Computed values

With a learned potential, we obtain for a-Ge37As17Se46 (at.%) a volumetric mass density of 4.536 g/cc, an atomic number density of 35.972 atoms/nm³ and an average coordination number of 2.927.

With DFT-r2SCAN, we obtain for Ti3Ni4Al2 (P-3m1, No. 164) an unscreened Drude plasma frequency ħω_p of 2.30 eV, a lowest bulk plasmon energy of 16.29 eV, a solar absorptivity of the opaque material of 44 %, a light transmittance τ_v of a 10 nm layer of 22 %, a spectral width of the hyperbolic regime of 0.00 eV and a mean imaginary part of the interband dielectric function from 800 to 2500 nm of 41.

With r²SCAN+rVV10 with HSE06 band edges, we obtain for the Sc2Se3(001)/Dy2O3(110) heterojunction (remark: 4f levels left out) a barrier height for holes going from Sc2Se3 to Dy2O3 of 2.37 eV and a barrier height for electrons going from Dy2O3 to Sc2Se3 of -1.87 eV.

With DFT-r2SCAN, we obtain for CaPtO3 (R-3, No. 148) an electronic band gap at the r2SCAN level without SOC of 2.09 eV.